- orthorhombic Cs2LiAlP2 (Ibam, orthorhombic): r2SCAN+rVV10 unit cell volume 637.9 Å³, number of atoms in the cell 24
- monoclinic CdS (C2, monoclinic): Stillinger-Weber (force field) (remark: doubtful) cell volume V 291.9 Å³, number of atoms in the cell 12
- tetragonal YNiSi (I41md, tetragonal): GGA-PBEsol unit cell volume 211.3 Å³, number of atoms in the cell 12, volume per atom 17.61 Å³
- monoclinic Ca4Mn3SnO12 (P21/m, monoclinic): r2SCAN+U unit cell volume (40 atoms) 435.2 Å³, volume per atom 10.88 Å³
- cubic Li2O (Fm-3m, cubic): r²SCAN cell volume 96.36 Å³, number of atoms in the cell 12
- AgAu2In (F-43m): PET-MAD-S 1.6 (machine-learned potential) unit cell volume (16 atoms) 297.6 Å³
- SbAlNP (P2221): r²SCAN volume of the conventional unit cell (Z = 2) 147.3 Å³
- tetragonal IrRhAl2 (P4/mmm, tetragonal): RPBE volume of the unit cell (Z = 1) 55.34 Å³
- CoNi (P4/nmm): mBEEF unit-cell volume 42.44 Å³, number of formula units Z 2
- rhombohedral Lu2Mg2Si2Te (R-3m, rhombohedral): r2SCAN+rVV10 unit cell volume (hexagonal axes) 495.4 Å³, number of formula units Z 3, volume per atom 23.59 Å³
- monoclinic CsAg3Te2 (C2/m, monoclinic): GGA-PBEsol conventional cell volume (12 atoms) 443.0 Å³
- CrB-type YGe (Cmcm): PET-MAD-S 1.6 (machine-learned potential) unit cell volume (8 atoms) 182.9 Å³
- rhombohedral Fe2NiPdAl4 (R-3m, rhombohedral): r2SCAN+rVV10 volume of the conventional unit cell (hexagonal axes) 299.0 Å³, number of atoms in the cell 24
- monoclinic CsSbS2 (C2/c, monoclinic): r2SCAN+rVV10 unit-cell volume 568.0 Å³, number of formula units Z 4
- hexagonal Na3LiGa4C4 (P-6m2, hexagonal): SCAN+rVV10 volume of the conventional unit cell 173.4 Å³, number of formula units Z 1
- rhombohedral MgLu2SnO6 (R-3, rhombohedral): GGA-PBEsol cell volume V (hexagonal axes, Z = 3) 373.9 Å³
- NaCrS2 (P-3m1): GGA-PBEsol volume of the conventional unit cell (Z = 1) 69.98 Å³
- hexagonal RbLaV2O7 (P63/mmc, hexagonal): r²SCAN cell volume V (Z = 2) 476.5 Å³
- monoclinic TbUSe4 (C2/m, monoclinic): r2SCAN+rVV10 volume of the conventional unit cell (Z = 2) 359.3 Å³, volume per atom 29.94 Å³
- tetragonal WMoO6 (P4mm, tetragonal): GGA-PBE volume of the conventional unit cell (8 atoms) 115.1 Å³
- trigonal CrWSb2 (P-3m1, trigonal): MACE-MPA-0 (machine-learned potential) (remark: doubtful: it relaxed to a cell whose proportions differ from the given one's by over 8%) unit-cell volume (Z = 1) 81.91 Å³, volume per atom 20.48 Å³
- tetragonal LuRh4B4 (P42/nmc, tetragonal): r²SCAN volume of the unit cell 206.3 Å³, number of formula units Z 2
- tetragonal Ca2LaReO4(PO4)2 (I41/amd, tetragonal): r²SCAN unit-cell volume 983.5 Å³, number of atoms in the cell 72, volume per atom 13.66 Å³
- tetragonal ZrV2H5 (I41/amd, tetragonal): r²SCAN conventional cell volume (Z = 4) 246.4 Å³
- urea (CH4N2O): r2SCAN+rVV10 cell volume 136.4 Å³, number of formula units Z 2
- tetragonal ErAgTe2 (P-421m, tetragonal): HSE unit cell volume 233.8 Å³, number of atoms in the cell 8, volume per atom 29.23 Å³
- tetragonal Cs4AuCl3 (P4/mmm, tetragonal): r2SCAN+rVV10 unit cell volume 278.8 Å³, number of formula units Z 1
- tetragonal SrAuP (I41md, tetragonal): r²SCAN cell volume (12 atoms) 278.3 Å³
- Tl4Ga4S6TeSe (Cm): HSE (remark: doubtful: it relaxed to a cell whose proportions differ from the given one's by over 8%) unit-cell volume 836.4 Å³, number of formula units Z 2
- orthorhombic W3TiC4 (Cmmm, orthorhombic): GGA-PBEsol volume of the unit cell 161.9 Å³, number of atoms in the cell 16
- monoclinic AcLaTl2Se2S2 (P2/m, monoclinic): SG4 unit cell volume 243.4 Å³, number of atoms in the cell 8
- Ga5AlP6 (P3m1): r²SCAN conventional cell volume (Z = 1) 243.7 Å³